{"formula": "tetragonal Y2MgGa", "sg": "P4/mmm, tetragonal", "xc": "r2SCAN", "V_zz(Ga) [×10²¹ V/m²]": -3.04, "EFG asymmetry parameter η at the Ga site": 0.00, "magnitude of the Ga quadrupole coupling constant [MHz]": 12.6, "highest zero-field quadrupole resonance frequency of the Ga nuclei [MHz]": 6.29}
{"formula": "Co5Pd", "sg": "C2/m", "xc": "r2SCAN", "V_zz(Pd) [×10²¹ V/m²]": 1.95, "EFG asymmetry parameter η at the Pd site": 0.85, "magnitude of the Pd quadrupole coupling constant [MHz]": 31.1, "highest zero-field quadrupole resonance frequency of the Pd nuclei [MHz]": 8.44}
{"formula": "monoclinic Li3Sc2USe6", "sg": "C2/m, monoclinic", "xc": "r2SCAN", "V_zz(Sc) [×10²¹ V/m²]": -0.172, "EFG asymmetry parameter η at the Sc site": 0.61, "magnitude of the Sc quadrupole coupling constant [MHz]": 0.915, "highest zero-field quadrupole resonance frequency of the Sc nuclei [MHz]": 0.188}
{"formula": "Ba3Au3Ga", "sg": "C2/m", "xc": "r2SCAN", "V_zz(Ga) [×10²¹ V/m²]": 4.68, "EFG asymmetry parameter η at the Ga site": 0.49, "magnitude of the Ga quadrupole coupling constant [MHz]": 19.3, "highest zero-field quadrupole resonance frequency of the Ga nuclei [MHz]": 10.0}
{"formula": "triclinic C28H20N2", "sg": "P-1, triclinic", "xc": "r²SCAN+rVV10", "V_zz(N) [×10²¹ V/m²]": -9.69, "EFG asymmetry parameter η at the N site": 0.32, "magnitude of the N quadrupole coupling constant [MHz]": 4.79, "highest zero-field quadrupole resonance frequency of the N nuclei [MHz]": 3.97}
{"formula": "orthorhombic Sc2HfRu3Si3", "sg": "Amm2, orthorhombic", "xc": "r2SCAN", "V_zz(Sc) [×10²¹ V/m²]": -0.99, "EFG asymmetry parameter η at the Sc site": 0.90, "magnitude of the Sc quadrupole coupling constant [MHz]": 5.28, "highest zero-field quadrupole resonance frequency of the Sc nuclei [MHz]": 1.03, "V_zz(Hf) [×10²¹ V/m²]": -4.47, "EFG asymmetry parameter η at the Hf site": 0.74}
{"formula": "monoclinic AgRh(SO4)2", "sg": "C2/m, monoclinic", "xc": "r2SCAN", "V_zz(Ag) [×10²¹ V/m²]": -4.77, "EFG asymmetry parameter η at the Ag site": 0.46, "V_zz(Rh) [×10²¹ V/m²]": 2.20, "EFG asymmetry parameter η at the Rh site": 0.22, "V_zz(S) [×10²¹ V/m²]": -2.79, "EFG asymmetry parameter η at the S site": 0.14}
{"formula": "rhombohedral BaPdZnAl", "sg": "R3m, rhombohedral", "xc": "r2SCAN", "V_zz(Ba) [×10²¹ V/m²]": -13.7, "EFG asymmetry parameter η at the Ba site": 0.00, "magnitude of the Ba quadrupole coupling constant [MHz]": 78.2, "highest zero-field quadrupole resonance frequency of the Ba nuclei [MHz]": 39.1, "V_zz(Pd) [×10²¹ V/m²]": 5.62, "EFG asymmetry parameter η at the Pd site": 0.00}
{"formula": "triclinic PbIrCl6", "sg": "P-1, triclinic", "xc": "r²SCAN+rVV10", "V_zz(Pb) [×10²¹ V/m²]": 4.69, "EFG asymmetry parameter η at the Pb site": 0.98}
{"formula": "orthorhombic La2Mn3Ge5", "sg": "Ibam, orthorhombic", "xc": "r2SCAN", "V_zz(La) [×10²¹ V/m²]": -3.03, "EFG asymmetry parameter η at the La site": 0.23, "magnitude of the La quadrupole coupling constant [MHz]": 15.1, "highest zero-field quadrupole resonance frequency of the La nuclei [MHz]": 3.22}
{"formula": "orthorhombic BaIn2Ga", "sg": "Amm2, orthorhombic", "xc": "r2SCAN", "V_zz(Ga) [×10²¹ V/m²]": -1.10, "EFG asymmetry parameter η at the Ga site": 0.32, "magnitude of the Ga quadrupole coupling constant [MHz]": 4.56, "highest zero-field quadrupole resonance frequency of the Ga nuclei [MHz]": 2.32}
{"formula": "hexagonal TaV3Te8", "sg": "P-6m2, hexagonal", "xc": "r²SCAN+rVV10", "V_zz(Ta) [×10²¹ V/m²]": -19.0, "EFG asymmetry parameter η at the Ta site": 0.00, "magnitude of the Ta quadrupole coupling constant [MHz]": 1458, "highest zero-field quadrupole resonance frequency of the Ta nuclei [MHz]": 313}
{"formula": "tetragonal Y2MgRh4P3", "sg": "P-4m2, tetragonal", "xc": "r2SCAN", "V_zz(Y) [×10²¹ V/m²]": 4.46, "EFG asymmetry parameter η at the Y site": 0.56, "V_zz(Mg) [×10²¹ V/m²]": -1.07, "EFG asymmetry parameter η at the Mg site": 0.00, "magnitude of the Mg quadrupole coupling constant [MHz]": 5.13, "highest zero-field quadrupole resonance frequency of the Mg nuclei [MHz]": 1.54}
{"formula": "Fe(N2H4)(PO4)", "sg": "Pccn", "xc": "r2SCAN", "V_zz(Fe) [×10²¹ V/m²]": 3.01, "EFG asymmetry parameter η at the Fe site": 0.54, "V_zz(P) [×10²¹ V/m²]": -0.25, "EFG asymmetry parameter η at the P site": 0.35, "V_zz(N) [×10²¹ V/m²]": 8.91, "EFG asymmetry parameter η at the N site": 0.86}
{"formula": "monoclinic NiSiSb", "sg": "P21/c, monoclinic", "xc": "r2SCAN", "V_zz(Ni) [×10²¹ V/m²]": -1.26, "EFG asymmetry parameter η at the Ni site": 0.54, "magnitude of the Ni quadrupole coupling constant [MHz]": 4.92, "highest zero-field quadrupole resonance frequency of the Ni nuclei [MHz]": 2.58, "V_zz(Si) [×10²¹ V/m²]": -5.24, "EFG asymmetry parameter η at the Si site": 0.66}
{"formula": "trigonal KNaCuF6", "sg": "P312, trigonal", "xc": "r2SCAN", "V_zz(K) [×10²¹ V/m²]": -1.24, "EFG asymmetry parameter η at the K site": 0.10, "magnitude of the K quadrupole coupling constant [MHz]": 1.81, "highest zero-field quadrupole resonance frequency of the K nuclei [MHz]": 0.906, "V_zz(Na) [×10²¹ V/m²]": 1.09, "EFG asymmetry parameter η at the Na site": 0.04}
{"formula": "tetragonal EuZn11", "sg": "I41/amd, tetragonal", "xc": "r2SCAN", "V_zz(Eu) [×10²¹ V/m²]": -1.09, "EFG asymmetry parameter η at the Eu site": 0.00, "magnitude of the Eu quadrupole coupling constant [MHz]": 23.8, "highest zero-field quadrupole resonance frequency of the Eu nuclei [MHz]": 7.15}
{"formula": "MoIrGa", "sg": "I4mm", "xc": "r2SCAN", "V_zz(Mo) [×10²¹ V/m²]": 5.97, "EFG asymmetry parameter η at the Mo site": 0.00, "magnitude of the Mo quadrupole coupling constant [MHz]": 3.17, "highest zero-field quadrupole resonance frequency of the Mo nuclei [MHz]": 0.952, "V_zz(Ga) [×10²¹ V/m²]": -5.41, "EFG asymmetry parameter η at the Ga site": 0.00}
{"formula": "Ta2Pd5Pt5", "sg": "C2/m", "xc": "r2SCAN", "V_zz(Ta) [×10²¹ V/m²]": 6.67, "magnitude of the Ta quadrupole coupling constant [MHz]": 511, "highest zero-field quadrupole resonance frequency of the Ta nuclei [MHz]": 109}
{"formula": "monoclinic Ta2V3W6", "sg": "C2/m, monoclinic", "xc": "r2SCAN", "V_zz(Ta) [×10²¹ V/m²]": -2.95, "EFG asymmetry parameter η at the Ta site": 0.62, "magnitude of the Ta quadrupole coupling constant [MHz]": 226, "highest zero-field quadrupole resonance frequency of the Ta nuclei [MHz]": 46.4}
{"formula": "hexagonal LaYPd4Sn2", "sg": "P-6m2, hexagonal", "xc": "r2SCAN", "V_zz(La) [×10²¹ V/m²]": -6.61, "EFG asymmetry parameter η at the La site": 0.00, "magnitude of the La quadrupole coupling constant [MHz]": 32.9, "highest zero-field quadrupole resonance frequency of the La nuclei [MHz]": 7.06, "V_zz(Y) [×10²¹ V/m²]": -3.75, "EFG asymmetry parameter η at the Y site": 0.00}
{"formula": "monoclinic Sc6GeTe3Se2", "sg": "C2/m, monoclinic", "xc": "r2SCAN", "V_zz(Ge) [×10²¹ V/m²]": 0.58, "EFG asymmetry parameter η at the Ge site": 0.05, "magnitude of the Ge quadrupole coupling constant [MHz]": 2.74, "highest zero-field quadrupole resonance frequency of the Ge nuclei [MHz]": 0.457, "V_zz(Se) [×10²¹ V/m²]": -1.48, "EFG asymmetry parameter η at the Se site": 0.09}
{"formula": "orthorhombic TiCoRhIr", "sg": "Pmmm, orthorhombic", "xc": "r2SCAN", "V_zz(Ti) [×10²¹ V/m²]": 1.48, "EFG asymmetry parameter η at the Ti site": 0.10, "magnitude of the Ti quadrupole coupling constant [MHz]": 8.85, "highest zero-field quadrupole resonance frequency of the Ti nuclei [MHz]": 1.90, "V_zz(Co) [×10²¹ V/m²]": 1.94}
{"formula": "orthorhombic Y4RhPd3", "sg": "Pmm2, orthorhombic", "xc": "r2SCAN", "V_zz(Rh) [×10²¹ V/m²]": -5.08, "EFG asymmetry parameter η at the Rh site": 0.42}
{"formula": "rhombohedral CaMg2Au4Ga", "sg": "R-3m, rhombohedral", "xc": "r2SCAN", "V_zz(Ca) [×10²¹ V/m²]": -0.30, "EFG asymmetry parameter η at the Ca site": 0.00, "magnitude of the Ca quadrupole coupling constant [MHz]": 0.293, "highest zero-field quadrupole resonance frequency of the Ca nuclei [MHz]": 0.063, "V_zz(Mg) [×10²¹ V/m²]": 1.48, "EFG asymmetry parameter η at the Mg site": 0.00}
{"formula": "layered perovskite dipotassium tetrafluorozincate", "xc": "r2SCAN", "V_zz(K) [×10²¹ V/m²]": -0.86, "EFG asymmetry parameter η at the K site": 0.00, "magnitude of the K quadrupole coupling constant [MHz]": 1.25, "highest zero-field quadrupole resonance frequency of the K nuclei [MHz]": 0.625, "V_zz(Zn) [×10²¹ V/m²]": -1.88, "EFG asymmetry parameter η at the Zn site": 0.00}
{"formula": "hexagonal Sr2PtSi3", "sg": "P6/mmm, hexagonal", "xc": "r2SCAN", "V_zz(Si) [×10²¹ V/m²]": -1.95}
{"formula": "orthorhombic Zr2Ni5Rh", "sg": "Pbam, orthorhombic", "xc": "r2SCAN", "V_zz(Zr) [×10²¹ V/m²]": 0.29, "EFG asymmetry parameter η at the Zr site": 0.37, "magnitude of the Zr quadrupole coupling constant [MHz]": 1.22, "highest zero-field quadrupole resonance frequency of the Zr nuclei [MHz]": 0.358, "V_zz(Rh) [×10²¹ V/m²]": -9.26, "EFG asymmetry parameter η at the Rh site": 0.09}
{"formula": "monoclinic Y2Ta4In3C3", "sg": "C2/c, monoclinic", "xc": "r2SCAN", "V_zz(Y) [×10²¹ V/m²]": 3.37, "EFG asymmetry parameter η at the Y site": 0.84}
{"formula": "rhombohedral Sr2Pd15Au2", "sg": "R-3m, rhombohedral", "xc": "r2SCAN", "V_zz(Sr) [×10²¹ V/m²]": 2.10, "EFG asymmetry parameter η at the Sr site": 0.00, "magnitude of the Sr quadrupole coupling constant [MHz]": 15.5, "highest zero-field quadrupole resonance frequency of the Sr nuclei [MHz]": 2.58}
{"formula": "monoclinic Pd8SiP2", "sg": "C2/m, monoclinic", "xc": "r2SCAN", "V_zz(Si) [×10²¹ V/m²]": 2.55, "EFG asymmetry parameter η at the Si site": 0.15, "V_zz(P) [×10²¹ V/m²]": 2.23, "EFG asymmetry parameter η at the P site": 0.39}
{"formula": "CoNi2Pt", "sg": "Pmm2", "xc": "r2SCAN", "V_zz(Co) [×10²¹ V/m²]": -4.18, "magnitude of the Co quadrupole coupling constant [MHz]": 42.4, "highest zero-field quadrupole resonance frequency of the Co nuclei [MHz]": 9.07}